Computed values

Mg₃Al₂Se₆ (space group R3, rhombohedral); r2SCAN+rVV10; Pugh ratio (K/G) 2.19; P-wave velocity VP 4.16 km s⁻¹; shear sound velocity 2.22 km s⁻¹; mean sound speed 2.48 km s⁻¹; TD 249 K; minimum lattice thermal conductivity 0.54 W/mK
CoGe (space group P6/mmm); r2SCAN; dNN(Co–Ge) 2.39 Å
PdTeS (space group C2/m, monoclinic); r2SCAN; N(EF) including spin-orbit coupling 0.32 per eV per atom
Li7O3 (space group R-3); r2SCAN; ΔEf -1.72 eV per atom
BiGaF₆ (space group R3̄, rhombohedral); r2SCAN shifted to the HSE06 gap + SOC; photon energy hν at the 1 per micron onset of direct absorption 5.96 eV; theoretical absorption threshold measured from the band-gap energy 0.26 eV; photon energy hν at the 10 per micron onset of direct absorption 5.96 eV; direct absorption coefficient at 589 nm 0.00 per μm; theoretical maximum power conversion efficiency of a 0.5 μm thick solar cell from direct absorption 0.0 %
Sb₄Te₂S (space group R3̄m, rhombohedral); r2SCAN+rVV10; sulfur electric field gradient (Vzz) -0.42 ×10²¹ V/m²; asymmetry parameter of the electric field gradient at S 0.00; size of the S NMR quadrupolar coupling CQ 0.710 MHz; highest S NQR frequency 0.355 MHz
Ba₃Rh₄Ge₄ (space group I4̄3m, cubic); r2SCAN; plasma frequency 2.25 eV; square root of the mean-square Fermi velocity 3.04 ×10⁵ m/s; ρλ 33.3 ×10⁻¹⁶ Ω m²
Pr₃Si₆N₁₁ (space group P4bm, tetragonal); r2SCAN; maximum phonon wavenumber 1181 1/cm; highest zone-centre LO frequency 1181 1/cm; first moment of the normalized phonon density of states 513 1/cm; Debye characteristic temperature from the first moment of the phonon spectrum 985 K; largest phonon DOS gap 99 1/cm; ZPE 95.5 meV atom⁻¹
CuTeBr (space group P2₁/c, monoclinic); r2SCAN+rVV10; copper electric field gradient (Vzz) -4.92 ×10²¹ V/m²; asymmetry parameter of the electric field gradient at Cu 0.16; size of the Cu NMR quadrupolar coupling CQ 26.2 MHz; highest Cu NQR frequency 13.1 MHz; tellurium electric field gradient (Vzz) -48.3 ×10²¹ V/m²; asymmetry parameter of the electric field gradient at Te 0.76
CuZnS₂ (space group R3m, rhombohedral); r2SCAN (remark: metallic, and in good metals electrons carry most of the heat); Pugh ratio (K/G) 2.89; P-wave velocity VP 5.28 km s⁻¹; shear sound velocity 2.57 km s⁻¹; mean sound speed 2.89 km s⁻¹; TD 326 K; minimum lattice thermal conductivity 0.83 W/mK
HgS (space group P63/m); r2SCAN + SOC (remark: The undoped crystal's own electrons and holes change the coefficient by 10 μV/K or more up to 10¹⁸ per cm³ at 300 K, up to 10¹⁹ at 600 K and up to 10²⁰ at 900 K, and the second set's often at heavier doping and lower temperature too. Those values, of which some even have their sign reversed, hang on the gap, and on giving electrons and holes the same relaxation time. r2SCAN usually makes a gap too narrow. HSE06 gives these bands a gap of 0.67 eV); intrinsic Seebeck coefficient at 300 K with DOS scattering -186 uV/K; intrinsic Seebeck coefficient at 600 K with DOS scattering -110 uV/K; intrinsic Seebeck coefficient at 900 K with DOS scattering -87 uV/K
Ba3In2Sb4 (space group Pnnm); r2SCAN+rVV10; electron m* (∥ c) 0.098 m0; effective mass of electrons along the crystallographic a axis 0.14 m0; electron effective mass along the b axis 0.18 m0
RuGe₈Te₂ (space group P3̄m1, trigonal); r2SCAN; net magnetization 0.00 μB/atom
SiS (space group Cmc21); r2SCAN+rVV10; Ps 0.8 μC/cm²; upper bound on the polarization switching barrier 0.1 meV atom⁻¹; polar well depth ΔE per atom (upper bound) 0.1 meV atom⁻¹; energy of the nonpolar reference structure relative to the polar phase 0.1 meV atom⁻¹
Ca₂SiS₄ (space group Fddd, orthorhombic); r2SCAN; electron effective mass 0.71 m0
LiCuScF6 (space group P42nm); r2SCAN shifted to the HSE06 gap; refractive index perpendicular to the c axis at 589 nm 1.48; n (E ∥ c, λ = 589 nm) 1.49
YMg₂Zn (space group F4̄3m, cubic); r2SCAN; Bader volume averaged over Y sites 19.8 Å³; Bader volume averaged over Mg sites 15.4 Å³; Bader volume averaged over Zn sites 35.9 Å³
Nb₄Zn₂C (space group Fd3̄m, cubic); r2SCAN (remark: metallic, and in good metals electrons carry most of the heat); Pugh ratio (K/G) 2.20; P-wave velocity VP 6.24 km s⁻¹; shear sound velocity 3.32 km s⁻¹; mean sound speed 3.71 km s⁻¹; TD 448 K; minimum lattice thermal conductivity 1.2 W/mK
YOF (space group P21/c), interstitial Y; r2SCAN with HSE06 band edges (remark: further charges may be stable); photoluminescence linewidth at 300 K for recombination of a valence-band hole with the defect in charge state +2 0.64 eV
K₂NpHfO₆ (space group Fm3̄m, cubic); r2SCAN+U; Bader volume averaged over K sites 17.0 Å³; Bader volume averaged over Np sites 13.8 Å³; Bader volume averaged over Hf sites 10.0 Å³; Bader volume averaged over O sites 14.3 Å³
BiCuIrO₅ (space group P1̄, triclinic); r2SCAN+U; largest sphere-integrated spin magnetisation 0.63 μ_B; stabilization energy of the best altermagnetic state over the best competing magnetic state -12 meV per magnetic atom
Hf6Bi2As (space group P-62m); rev-vdW-DF2 (remark: doubtful: it includes the strain energy of another functional's geometry); ΔEf -0.29 eV per atom
CoNi₂B (space group Cmcm, orthorhombic); r2SCAN; resistivity × MFP, worst axis 9.24 ×10⁻¹⁶ Ω m²; spin polarisation of the current 45 %
NaLiSe (space group F4̄3m, cubic); r2SCAN+D3(BJ); mean atomic volume 21.8 A^3/atom
Sr₃As₄ (space group Fdd2, orthorhombic), electron transport; r2SCAN + SOC (remark: The undoped crystal's own electrons and holes change the coefficient by 10 μV/K or more up to 10¹⁹ per cm³ at 900 K, and the second set's often at heavier doping and lower temperature too. Those values hang on the gap, and on giving electrons and holes the same relaxation time. r2SCAN usually makes a gap too narrow. HSE06 gives these bands a gap of 1.12 eV); S (900 K, doping 1e+18 cm⁻³) -410 uV/K; S (900 K, doping 1e+19 cm⁻³) -457 uV/K; S (900 K, doping 1e+20 cm⁻³) -276 uV/K; S (900 K, doping 1e+21 cm⁻³) -107 uV/K
Ta₂Cr₃Co (space group R3̄m, rhombohedral); SOGGA; electronic density of states near the Fermi level (within about 0.4 eV) 1.283 states/eV per atom; spin polarization P close to the Fermi level -0.47 %; largest local spin magnetic moment μ_spin 0.428 μ_B
InTeS (space group Cmcm), at 1.5 GPa; HISS (remark: without LO-TO splitting); maximum zone-center phonon frequency (no LO-TO splitting) 265 1/cm
SrFeRuGe₂ (space group I4̄m2, tetragonal); r2SCAN; occupation n_4p per Ge atom 3.2; EF-referenced center of mass of the occupied Ge 4p partial DOS -3.15 eV
rock-salt MgSe (space group Fm3̄m, cubic), magnesium interstitial; r2SCAN with HSE06 band edges (remark: further charges may be stable); (+/2+) level relative to the valence band maximum 2.60 eV; (+/2+) level's depth below the conduction band minimum 0.06 eV; (0/+) level relative to the valence band maximum 2.64 eV; (0/+) level's depth below the conduction band minimum 0.01 eV
Cd3HgSTe3 (space group Pm), at 6 GPa; LDA (remark: doubtful: the gap is so narrow that the bands may be crossed or inverted); theoretical minimum direct band gap 0.129 eV
Ba₂ZrVS₆ (space group Fm3̄m, cubic); r2SCAN; colour parameter L* 62; CIELAB a* -1; b* -3; C* (CIELAB color) 3
Hf₂VCo₃ (space group R3̄m, rhombohedral); r2SCAN; reflectance dip wavelength 630 nm; minimum reflectance of the dip 56 %